With r2SCAN with HSE06 band edges, we obtain for P vacancy in Cu2P7 (C2/m) (site 8j at 0.02 0.25 0.58, in the growth that favours it most) (remark: further charges may be stable) a formation energy E_f of the defect with charge 0 for a Fermi level at the top of the valence band of 1.35 eV, a formation energy E_f of the defect with charge -1 for a Fermi level at the top of the valence band of 2.48 eV, a formation energy E_f of the defect with charge -2 for a Fermi level at the top of the valence band of 4.14 eV and a formation energy E_f of the defect with charge -3 for a Fermi level at the top of the valence band of 5.87 eV.
Calculations on Li on Be's site in CuBeGaSe3 (Cm) (in the growth that favours it most) with r2SCAN with HSE06 band edges (remark: further charges may be stable) yield a formation energy E_f of the defect with charge -1 for a Fermi level at the top of the valence band of 0.66 eV.
With r2SCAN with HSE06 band edges, we obtain for an Al_Ti center in Sr₂Ti₃O₈ (C2/m) (Wyckoff 2a (0, 0, 0), at the chemical potential limit that most favors the defect) a formation energy E_f of the defect with charge 0 for a Fermi level at the top of the valence band of 1.81 eV and a formation energy E_f of the defect with charge -1 for a Fermi level at the top of the valence band of 2.92 eV.
With r2SCAN with HSE06 band edges, we obtain for a P_S center in iridium(III) sulfide (Pbcn) (4c site (0, 0.55, 0.25), most favorable growth conditions for this defect) a formation energy E_f of the defect with charge 0 for a Fermi level at the top of the valence band of 1.84 eV and a formation energy E_f of the defect with charge -1 for a Fermi level at the top of the valence band of 1.87 eV.
With r2SCAN with HSE06 band edges, we obtain for a N_Se center in Sc₂SeS₂ (Immm) (optimal growth conditions for forming the defect) (remark: further charges may be stable) a formation energy E_f of the defect with charge +1 for a Fermi level at the top of the valence band of 3.69 eV, a formation energy E_f of the defect with charge 0 for a Fermi level at the top of the valence band of 3.50 eV and a formation energy E_f of the defect with charge -1 for a Fermi level at the top of the valence band of 3.65 eV.
With r2SCAN with HSE06 band edges, we obtain for interstitial C in HfO2 (Pca21) (in the growth that favours it most) a formation energy E_f of the defect with charge -2 for a Fermi level at the top of the valence band of 13.54 eV.
With r2SCAN with HSE06 band edges, we obtain for Ge vacancy in Zn2Ge2AsP3 (C2) (in the growth that favours it most) a formation energy E_f of the defect with charge +2 for a Fermi level at the top of the valence band of 1.62 eV, a formation energy E_f of the defect with charge 0 for a Fermi level at the top of the valence band of 1.64 eV, a formation energy E_f of the defect with charge -1 for a Fermi level at the top of the valence band of 3.26 eV, a formation energy E_f of the defect with charge -2 for a Fermi level at the top of the valence band of 4.61 eV and a formation energy E_f of the defect with charge -3 for a Fermi level at the top of the valence band of 6.27 eV.
With r2SCAN with HSE06 band edges, we obtain for a N_S center in Cu₂MgSiS₄ (I4̄2m) (optimal growth conditions for forming the defect) (remark: further charges may be stable) a formation energy E_f of the defect with charge 0 for a Fermi level at the top of the valence band of 2.52 eV and a formation energy E_f of the defect with charge -1 for a Fermi level at the top of the valence band of 3.29 eV.
Calculations on F on O's site in KAgO (I4/mmm) (in the growth that favours it most) with r2SCAN with HSE06 band edges yield a formation energy E_f of the defect with charge +1 for a Fermi level at the top of the valence band of 0.81 eV, a formation energy E_f of the defect with charge 0 for a Fermi level at the top of the valence band of 2.74 eV and a formation energy E_f of the defect with charge -1 for a Fermi level at the top of the valence band of 5.06 eV.
With r2SCAN with HSE06 band edges, we obtain for a Hᵢ center in Mg₂HgCdS₄ (I4̄2m) (optimal growth conditions for forming the defect) a formation energy E_f of the defect with charge +1 for a Fermi level at the top of the valence band of -0.25 eV and a formation energy E_f of the defect with charge -1 for a Fermi level at the top of the valence band of 4.26 eV.
Calculations on a Se_Sb center in half-Heusler NbRuSb (F4̄3m) (optimal growth conditions for forming the defect) with r2SCAN with HSE06 band edges (remark: further charges may be stable) yield a formation energy E_f of the defect with charge +1 for a Fermi level at the top of the valence band of 0.23 eV and a formation energy E_f of the defect with charge 0 for a Fermi level at the top of the valence band of 1.25 eV.
With r2SCAN+rVV10 with HSE06 band edges, we obtain for a Ni_Mg center in SrCaMgSbAs (Cmc2₁) (optimal growth conditions for forming the defect) a formation energy E_f of the defect with charge +3 for a Fermi level at the top of the valence band of 2.02 eV, a formation energy E_f of the defect with charge +2 for a Fermi level at the top of the valence band of 1.51 eV, a formation energy E_f of the defect with charge +1 for a Fermi level at the top of the valence band of 1.25 eV, a formation energy E_f of the defect with charge 0 for a Fermi level at the top of the valence band of 1.30 eV, a formation energy E_f of the defect with charge -1 for a Fermi level at the top of the valence band of 2.11 eV and a formation energy E_f of the defect with charge -2 for a Fermi level at the top of the valence band of 3.74 eV.
With r2SCAN with HSE06 band edges, we obtain for a Zr_Sc center in YSc₃O₆ (P2₁/m) (Wyck. 2e, frac. coords 0.68 0.25 0.01, defect's lowest-energy growth limit) a formation energy E_f of the defect with charge +1 for a Fermi level at the top of the valence band of -4.09 eV and a formation energy E_f of the defect with charge 0 for a Fermi level at the top of the valence band of 0.14 eV.
Calculations on a Hᵢ center in rubidium periodate (I4₁/a) (in equilibrium with the host's decomposition products) with r2SCAN with HSE06 band edges yield a formation energy E_f of the defect with charge +1 for a Fermi level at the top of the valence band of -1.62 eV, a formation energy E_f of the defect with charge 0 for a Fermi level at the top of the valence band of 1.18 eV and a formation energy E_f of the defect with charge -1 for a Fermi level at the top of the valence band of 4.02 eV.
With r2SCAN with HSE06 band edges, we obtain for an Agᵢ center in Ag₂Zn₃F₈ (C2/m) (optimal growth conditions for forming the defect) a formation energy E_f of the defect with charge +1 for a Fermi level at the top of the valence band of -1.36 eV.
Calculations on Se on P's site in In4AsP3 (Amm2) (site 4d at 0 0.25 0.62, in the growth that favours it most) with r2SCAN+rVV10 with HSE06 band edges yield a formation energy E_f of the defect with charge +1 for a Fermi level at the top of the valence band of -0.68 eV and a formation energy E_f of the defect with charge 0 for a Fermi level at the top of the valence band of 0.42 eV.
Calculations on a Hg_Cd center in HgCdTe₂ (P3m1) (optimal growth conditions for forming the defect) with r2SCAN+rVV10 with HSE06 band edges yield a formation energy E_f of the defect with charge 0 for a Fermi level at the top of the valence band of 0.00 eV.
With r2SCAN with HSE06 band edges, we obtain for an O_Sb center in half-Heusler ScPdSb (optimal growth conditions for forming the defect) a formation energy E_f of the defect with charge 0 for a Fermi level at the top of the valence band of 4.74 eV, a formation energy E_f of the defect with charge -1 for a Fermi level at the top of the valence band of 4.76 eV, a formation energy E_f of the defect with charge -2 for a Fermi level at the top of the valence band of 5.23 eV and a formation energy E_f of the defect with charge -3 for a Fermi level at the top of the valence band of 5.89 eV.
With r2SCAN with HSE06 band edges, we obtain for a N_O center in neodymium oxychloride (P4/nmm) (optimal growth conditions for forming the defect) a formation energy E_f of the defect with charge +3 for a Fermi level at the top of the valence band of -2.84 eV, a formation energy E_f of the defect with charge +2 for a Fermi level at the top of the valence band of -2.12 eV, a formation energy E_f of the defect with charge 0 for a Fermi level at the top of the valence band of 1.79 eV and a formation energy E_f of the defect with charge -1 for a Fermi level at the top of the valence band of 4.12 eV.
Calculations on Ta on Cu's site in sulvanite-type Cu3TaS4 (P-43m) (in the growth that favours it most) with r2SCAN with HSE06 band edges yield a formation energy E_f of the defect with charge +1 for a Fermi level at the top of the valence band of 2.09 eV, a formation energy E_f of the defect with charge 0 for a Fermi level at the top of the valence band of 3.50 eV, a formation energy E_f of the defect with charge -1 for a Fermi level at the top of the valence band of 6.00 eV and a formation energy E_f of the defect with charge -2 for a Fermi level at the top of the valence band of 9.38 eV.
With r2SCAN with HSE06 band edges, we obtain for a Tb_Ca center in CaCuAs (P6₃/mmc) (optimal growth conditions for forming the defect) a formation energy E_f of the defect with charge +1 for a Fermi level at the top of the valence band of 0.80 eV and a formation energy E_f of the defect with charge 0 for a Fermi level at the top of the valence band of 1.19 eV.
Calculations on a Vac_Al center in aluminum selenide (Cc) (Wyckoff 4a (0, 0.08, 0), at the chemical potential limit that most favors the defect) with r2SCAN+rVV10 with HSE06 band edges (remark: further charges may be stable) yield a formation energy E_f of the defect with charge 0 for a Fermi level at the top of the valence band of 2.07 eV, a formation energy E_f of the defect with charge -1 for a Fermi level at the top of the valence band of 2.47 eV, a formation energy E_f of the defect with charge -2 for a Fermi level at the top of the valence band of 4.28 eV and a formation energy E_f of the defect with charge -3 for a Fermi level at the top of the valence band of 6.52 eV.
With r2SCAN with HSE06 band edges, we obtain for a Li_Ca center in clinopyroxene CaZnGe₂O₆ (optimal growth conditions for forming the defect) (remark: further charges may be stable) a formation energy E_f of the defect with charge 0 for a Fermi level at the top of the valence band of 2.22 eV and a formation energy E_f of the defect with charge -1 for a Fermi level at the top of the valence band of 3.21 eV.
With r2SCAN with HSE06 band edges, we obtain for a Hᵢ center in double perovskite barium indium niobate (optimal growth conditions for forming the defect) a formation energy E_f of the defect with charge +1 for a Fermi level at the top of the valence band of -1.47 eV and a formation energy E_f of the defect with charge -1 for a Fermi level at the top of the valence band of 6.50 eV.